Calculated properties

Crystal; Space group; System; Functional; Result
MgNi2Sn; P6_3/mmc, #194; -; r2SCAN; "wavelength (dip in reflectance) 440 nm; reflectance (dip in reflectance) 37 %"
CaNi2Zn3; P6/mmm, #191; -; r2SCAN; volume 15.4 Å³ per atom
Au3In2Bi; Cmcm; -; HSE06; theoretical band gap 0.00 eV
zincblende BN; -; interstitial H paired with N-site C; r2SCAN; transition level above valence band (0/-2) 4.75 eV